Crystal, Space group, System, Functional, Remark, Result
CuMg2GaSe4, I-42m, "copper-on-magnesium antisite, growth conditions giving the lowest defect formation energy", r2SCAN with HSE06 band edges, -, "formation energy (charge -1, Fermi level at VBM) 1.29 eV"
Al2O3, Pbcn, "Be on Al's site, in the growth that favours it most", r2SCAN with HSE06 band edges, further charges may be stable, "formation energy (charge +1, Fermi level at VBM) 3.49 eV; formation energy (charge 0, Fermi level at VBM) 3.87 eV; formation energy (charge -1, Fermi level at VBM) 5.97 eV"